Task: estimate the r²SCAN+U+rVV10 result for MnSnVO6 (P21/c) (remark: the magnetic order is undecided).
Answer: total spin moment per formula unit 0.00 μB

Q: What does r²SCAN+rVV10 give for BeCsCl3 (#62)?
A: The total spin moment per formula unit is 0.00 μB.